When tetragonal Pt3Ni5 (I-4m2) is calculated with GGA-PBEsol, the conventional cell volume (Z = 2) is 196.4 Å³.